Calculated properties

compound  space group  functional  result
tetragonal Co2YB2  I4/mmm  DFT (LDA)  unit cell volume 111.6 Å³; number of formula units Z 2
Fe8Co5B2  I41/amd  DFT-r2SCAN  unit cell volume 637.2 Å³; number of formula units Z 4
triclinic ZnBi8Ca8K7Cl48  P1  HSEsol  unit cell volume 2279 Å³; number of atoms in the cell 72
tetragonal AlInCoSe4  I-4  SevenNet-0 (machine-learned potential)  unit cell volume (Z = 2) 364.3 Å³
monoclinic Co2Zr2TiHfSi6  Cm  DFT-PBEsol  unit cell volume (24 atoms) 363.5 Å³; volume per atom 15.15 Å³
tetragonal HfWS4  I-4  MACE-MPA-0 (machine-learned potential)  unit cell volume 312.1 Å³; number of atoms in the cell 12; volume per atom 26.01 Å³
orthorhombic NiLuB4  Pbam  DFT-r2SCAN  unit cell volume 220.6 Å³; number of atoms in the cell 24
tetragonal AlNaSi  P4/nmm  DFT-r2SCAN  unit cell volume 123.3 Å³; number of formula units Z 2
monoclinic GaZn4  C2/m  DFT-HSE06  unit cell volume (10 atoms) 158.1 Å³
SnBiAsTe  R3m  r2SCAN+rVV10  unit cell volume (hexagonal axes, Z = 12) 1410 Å³
tetragonal CGe2Si5  I-42m  DFT-r2SCAN  unit cell volume (16 atoms) 282.4 Å³
monoclinic MoSnS4  Cm  PBE+D3(BJ)  unit cell volume (12 atoms) 234.1 Å³